Sn4Bi2P (R-3m); r2SCAN+rVV10; field gradient Vzz (Bi) 3.76 ×10²¹ V/m²; field gradient's asymmetry (Bi) 0.00; quadrupole coupling size (Bi) 38.4 MHz; highest NQR line (Bi) 6.40 MHz; field gradient Vzz (P) -2.79 ×10²¹ V/m²; field gradient's asymmetry (P) 0.00
Sr8AuGa2 (C2/m); r²SCAN; field gradient Vzz (Ga) -4.91 ×10²¹ V/m²; field gradient's asymmetry (Ga) 0.70; quadrupole coupling size (Ga) 20.3 MHz; highest NQR line (Ga) 10.9 MHz
LaO(O2) (Cmcm); r²SCAN; field gradient Vzz (La) 8.96 ×10²¹ V/m²; field gradient's asymmetry (La) 0.80; quadrupole coupling size (La) 44.6 MHz; highest NQR line (La) 8.90 MHz
Na3Tl3VI8 (R-3m); r2SCAN+U+rVV10; field gradient Vzz (V) -0.025 ×10²¹ V/m²; field gradient's asymmetry (V) 0.05; quadrupole coupling size (V) 0.031 MHz; highest NQR line (V) 0.007 MHz
Rb4InI5 (I4); r2SCAN+rVV10; field gradient Vzz (Rb) -0.62 ×10²¹ V/m²; field gradient's asymmetry (Rb) 0.55; quadrupole coupling size (Rb) 2.01 MHz; highest NQR line (Rb) 1.06 MHz; field gradient Vzz (In) -1.77 ×10²¹ V/m²; field gradient's asymmetry (In) 0.00
CsCoCl3 (P63/mmc); r2SCAN+U+rVV10; field gradient Vzz (Cs) 3.44 ×10²¹ V/m²; field gradient's asymmetry (Cs) 0.00; quadrupole coupling size (Cs) 0.285 MHz; highest NQR line (Cs) 0.061 MHz; field gradient Vzz (Co) 8.51 ×10²¹ V/m²; field gradient's asymmetry (Co) 0.00
ScCrZn4 (F-43m); r²SCAN; field gradient Vzz (Sc) 0.00 ×10²¹ V/m²; field gradient Vzz (Cr) 0.00 ×10²¹ V/m²; field gradient Vzz (Zn) 0.30 ×10²¹ V/m²; field gradient's asymmetry (Zn) 0.00; quadrupole coupling size (Zn) 0.883 MHz; highest NQR line (Zn) 0.265 MHz
Ca8CuIn2 (C2/m); r²SCAN; field gradient Vzz (Cu) -0.72 ×10²¹ V/m²; field gradient's asymmetry (Cu) 0.63; quadrupole coupling size (Cu) 3.81 MHz; highest NQR line (Cu) 2.03 MHz; field gradient Vzz (In) -8.17 ×10²¹ V/m²; field gradient's asymmetry (In) 0.40
Ca2In5Bi5 (C2/m); r2SCAN+rVV10; field gradient Vzz (Ca) 0.80 ×10²¹ V/m²; field gradient's asymmetry (Ca) 0.36; quadrupole coupling size (Ca) 0.791 MHz; highest NQR line (Ca) 0.167 MHz
Na2Cr(CO3)(SO4) (P21/m); r2SCAN+U; field gradient Vzz (Na) 1.12 ×10²¹ V/m²; field gradient's asymmetry (Na) 0.94; quadrupole coupling size (Na) 2.81 MHz; highest NQR line (Na) 1.60 MHz; field gradient Vzz (Cr) -4.53 ×10²¹ V/m²; field gradient's asymmetry (Cr) 0.69
La6As3PS2 (C2/m); r2SCAN+rVV10; field gradient Vzz (P) 0.46 ×10²¹ V/m²; field gradient's asymmetry (P) 0.82; field gradient Vzz (S) -0.63 ×10²¹ V/m²; field gradient's asymmetry (S) 0.55; quadrupole coupling size (S) 1.06 MHz; highest NQR line (S) 0.557 MHz
ZnCrF6 (R-3); r2SCAN+U; field gradient Vzz (Zn) -0.49 ×10²¹ V/m²; field gradient's asymmetry (Zn) 0.00; quadrupole coupling size (Zn) 1.44 MHz; highest NQR line (Zn) 0.432 MHz; field gradient Vzz (Cr) 10.5 ×10²¹ V/m²; field gradient's asymmetry (Cr) 0.00
SrEuAg2Sb2 (P-3m1); r2SCAN+rVV10; field gradient Vzz (Sr) -0.05 ×10²¹ V/m²; field gradient's asymmetry (Sr) 0.00; quadrupole coupling size (Sr) 0.401 MHz; highest NQR line (Sr) 0.067 MHz; field gradient Vzz (Eu) 1.17 ×10²¹ V/m²; field gradient's asymmetry (Eu) 0.00
CsBePaS4 (P21/m); r2SCAN+rVV10; field gradient Vzz (Cs) 6.78 ×10²¹ V/m²; field gradient's asymmetry (Cs) 0.83; quadrupole coupling size (Cs) 0.562 MHz; highest NQR line (Cs) 0.112 MHz; field gradient Vzz (Be) -0.125 ×10²¹ V/m²; field gradient's asymmetry (Be) 0.87
RuPtGa2 (P4/mmm); r²SCAN; field gradient Vzz (Ru) 1.77 ×10²¹ V/m²; field gradient's asymmetry (Ru) 0.00; quadrupole coupling size (Ru) 19.7 MHz; highest NQR line (Ru) 5.91 MHz; field gradient Vzz (Ga) 1.87 ×10²¹ V/m²; field gradient's asymmetry (Ga) 0.00
CaFeAgP (P4/nmm); r²SCAN; field gradient Vzz (Ca) -1.81 ×10²¹ V/m²; field gradient's asymmetry (Ca) 0.04; quadrupole coupling size (Ca) 1.78 MHz; highest NQR line (Ca) 0.382 MHz; field gradient Vzz (Fe) 0.96 ×10²¹ V/m²; field gradient's asymmetry (Fe) 0.28